First-principles data

PBE+U run on rhombohedral Fe₂MnAsO₆ [R3] (remark: another spin order may be lower) finished: magnetic moment = 6.0 μB/formula unit
r²SCAN run on monoclinic CsCu₂F₅ [P2₁/c] finished: magnetic moment = 0.00 μB/formula unit
GGA-PBEsol run on rhombohedral Li₂Sn₄Sb₃ [R3̄m] finished: magnetic moment = 0.00 μB/formula unit
LDA run on hexagonal Mn₂AsCl [P6̄m2] finished: magnetic moment = 0.00 μB/formula unit
r²SCAN+rVV10 run on TlAg2CdCl8 [P2/m] finished: magnetic moment = 0.00 μB/formula unit
r²SCAN+rVV10 run on cubic CuHTe [P2₁3] finished: magnetic moment = 0.00 μB/formula unit
r²SCAN run on tetragonal MgPd₅P [P4/mmm] finished: magnetic moment = 0.00 μB/formula unit
PBE+U run on tetragonal Ba₂MnGe₂O₇ [P4̄2₁m] finished: magnetic moment = 0.00 μB/formula unit
r²SCAN+rVV10 run on monoclinic KSbSe₂ [C2/c] finished: magnetic moment = 0.00 μB/formula unit
r²SCAN+rVV10 run on CsAu4Bi4 [P42/nmc] finished: magnetic moment = 0.00 μB/formula unit
MS0 run on orthorhombic CrAu₅ [Pmmm] finished: magnetic moment = 0.00 μB/formula unit
r²SCAN run on orthorhombic RbMnAsO₄ [Pnma] finished: magnetic moment = 0.00 μB/formula unit
HISS run on Li3NpS4 [Pmmm] (remark: another spin order may be lower) finished: magnetic moment = 2.0 μB/formula unit
r²SCAN+rVV10 run on monoclinic Sr₃Ce₂PuAs₆ [C2/m] finished: magnetic moment = 0.00 μB/formula unit
r²SCAN+rVV10 run on orthorhombic ScTi₄P₅ [Cmcm] finished: magnetic moment = 0.00 μB/formula unit
PBE+U run on tetragonal BaFe₂B₂O₆ [I4/mcm] finished: magnetic moment = 0.00 μB/formula unit